Calculated properties

- Rb3TlCu2Nb2O2Te6 (P2_1): HSEsol volume of the unit cell (32 atoms) 1043 Å³
- InAl3N2As2 (P3m1): HSE06 volume of the unit cell 138.8 Å³, number of formula units Z 1
- AgCdCl3 (C2/m): r2SCAN volume of the unit cell 495.4 Å³, number of formula units Z 4, volume per atom 24.77 Å³
- Tl2O6BrCl (R3m): r2SCAN0+SOC (remark: doubtful: it relaxed to a cell whose proportions differ from the given one's by over 8%) volume of the unit cell (hexagonal axes) 524.3 Å³, number of atoms in the cell 30
- HfS2 (R-3m): rev-vdW-DF2 volume of the unit cell (hexagonal axes, Z = 6) 400.3 Å³, volume per atom 22.24 Å³
- α-PbO2-type GeO2: rigid-ion Morse (force field) volume of the unit cell 112.2 Å³, number of atoms in the cell 12
- AlBi3Mo4N12 (C2): PET-OMAD-S (machine-learned potential) volume of the unit cell (40 atoms) 567.2 Å³
- BaAl2O(BO3)2 (R32): r2SCAN volume of the unit cell (hexagonal axes) 535.7 Å³, number of formula units Z 3, volume per atom 14.88 Å³
- Mg4SnSiO8 (P3m1): r2SCAN volume of the unit cell 157.7 Å³, number of formula units Z 1
- KEuSiS4 (P2_1): revPBE volume of the unit cell 396.3 Å³, number of formula units Z 2
- Sc2O2Se (Pnma): r2SCAN volume of the unit cell 309.2 Å³, number of atoms in the cell 20
- C6H3I2NSe3 (P-1): rVV10 volume of the unit cell (Z = 2) 538.9 Å³
- Zr2Rh5PtB (I4mm): r2SCAN volume of the unit cell 260.6 Å³, number of atoms in the cell 18, volume per atom 14.48 Å³
- Cu3PAs (Pmm2): PET-MAD-S 1.6 (machine-learned potential) volume of the unit cell 80.07 Å³, number of atoms in the cell 5
- Zr2OF5 (I4/mmm): r2SCAN volume of the unit cell (16 atoms) 287.8 Å³, volume per atom 17.99 Å³
- Zr4Pd5In (P4/mmm): PBEsol volume of the unit cell (Z = 1) 180.2 Å³, volume per atom 18.02 Å³